{"compound": "rhombohedral ordered MgTe₀.₂₅Se₀.₇₅", "space_group": "No. 160", "method": "r2SCAN+rVV10", "specific heat at constant volume at 298 K [J/(g K)]": 0.399}
{"compound": "tetragonal Cu₂EuNaF₈", "space_group": "No. 97", "method": "r²SCAN", "specific heat at constant volume at 298 K [J/(g K)]": 0.570}
{"compound": "CsNdZnTe3", "space_group": "Cmcm", "method": "r2SCAN+rVV10", "specific heat at constant volume at 298 K [J/(g K)]": 0.202}
{"compound": "CrF3", "space_group": "R-3c", "method": "r2SCAN+U", "specific heat at constant volume at 298 K [J/(g K)]": 0.722}
{"compound": "(H3O)(HF)3F", "space_group": "P-1", "method": "r2SCAN+rVV10", "specific heat at constant volume at 298 K [J/(g K)]": 1.37}
{"compound": "orthorhombic cadmium diphosphide", "space_group": "No. 33", "method": "r²SCAN", "specific heat at constant volume at 298 K [J/(g K)]": 0.376}
{"compound": "trigonal ordered Mg₀.₅Cd₀.₅Se", "space_group": "No. 156", "method": "r2SCAN+rVV10", "specific heat at constant volume at 298 K [J/(g K)]": 0.319}
{"compound": "monoclinic Cs₃PuO₄(OH)₂·3H₂O", "space_group": "No. 15", "method": "r²SCAN", "specific heat at constant volume at 298 K [J/(g K)]": 0.409}
{"compound": "Ba6Te2Se3S", "space_group": "C2/m", "method": "r2SCAN+rVV10", "specific heat at constant volume at 298 K [J/(g K)]": 0.218}
{"compound": "monoclinic PaPtMnO₆", "space_group": "No. 15", "method": "r²SCAN", "specific heat at constant volume at 298 K [J/(g K)]": 0.299}
{"compound": "Ba2HfTiN4", "space_group": "P4mm", "method": "r²SCAN", "specific heat at constant volume at 298 K [J/(g K)]": 0.289}
{"compound": "monoclinic LaCN₂Cl", "space_group": "No. 11", "method": "r²SCAN", "specific heat at constant volume at 298 K [J/(g K)]": 0.431}
{"compound": "orthorhombic In₅P₃S₃", "space_group": "No. 25", "method": "r2SCAN+rVV10", "specific heat at constant volume at 298 K [J/(g K)]": 0.326}
{"compound": "LaYV2O8", "space_group": "I-4m2", "method": "r²SCAN", "specific heat at constant volume at 298 K [J/(g K)]": 0.489}
{"compound": "monoclinic Bi₂O₆S", "space_group": "No. 15", "method": "r²SCAN", "specific heat at constant volume at 298 K [J/(g K)]": 0.302}
{"compound": "rhombohedral FeCo₂GeO₆", "space_group": "No. 146", "method": "r2SCAN+U", "specific heat at constant volume at 298 K [J/(g K)]": 0.528}